DFT results

Crystal & Space group & System & Method & Remark & Result \\
\hline
Ca$_3$ZnAl$_3$Si$_2$ & No. 189 & - & r2SCAN & - & field gradient Vzz (Si) -4.63 ×10²¹ V/m²; field gradient's asymmetry (Si) 0.00 \\
(105)-oriented YCo$_2$Si$_2$ surface & No. 139 & without spin polarization & PBEsol & - & surface energy 2.11 J/m2 \\
V2MoMn & Fm-3m & - & r2SCAN & - & formation energy -0.15 eV/atom \\
La$_2$Ir$_3$AuSi$_4$ & No. 115 & - & r2SCAN & - & states at the Fermi level 0.48 per eV per atom \\
MnFeGa & Pnma & - & r2SCAN & - & net magnetic moment 1.91 μB/atom \\
PdPtB2 & I-4m2 & at 4.5 GPa & LDA & - & calculated band gap 0.00 eV \\
Y$_4$BiTeSe$_2$ & No. 10 & - & r2SCAN+rVV10 & metallic, and in good metals electrons carry most of the heat & bulk over shear modulus 1.79; longitudinal sound speed 4.42 km/s; transverse sound speed 2.50 km/s; mean sound speed 2.78 km/s; Debye temperature 277 K; minimum lattice thermal conductivity 0.59 W/(m K) \\
MgSnO3 & R3c & Li on Mg's site & DD-RSH-CAM & further charges may be stable & transition level above valence band (0/-1) 2.23 eV; transition level below conduction band (0/-1) 3.33 eV \\
Cr$_5$B$_3$ (101) [I4/mcm]/AlGaAs$_2$ (001) [P$\bar{4}$m2] [zincblende (100)], fit 4 & - & - & r2SCAN+rVV10 with HSE06 band edges & this method failed a lab check: a barrier's change between two metals on one substrate & electron barrier 0.707 eV; hole barrier 1.04 eV \\
Ca$_2$(SO$_3$)(SO$_4$) & No. 2 & conduction electrons & r2SCAN with spin–orbit coupling & - & highest power factor over relaxation time (300 K) 10 ×10¹⁰ W/(m K² s); highest power factor over relaxation time (600 K) 17 ×10¹⁰ W/(m K² s); highest power factor over relaxation time (900 K) 20 ×10¹⁰ W/(m K² s) \\
ScZn2 & Imma & - & r2SCAN & - & resistivity times mean free path along worst axis 16.2 ×10⁻¹⁶ Ω m² \\
SrMg$_9$Zn$_2$ & No. 141 & - & r2SCAN & - & states at the Fermi level 0.34 per eV per atom \\